DFT results

* Tl2ZrSe3 (space group #11): r2SCAN+rVV10 mean electron mass 1.00 m_e
* Ag5Al (space group #123): r2SCAN meta-GGA lowest optical phonon at the zone centre (negative if imaginary) 55.19 cm⁻¹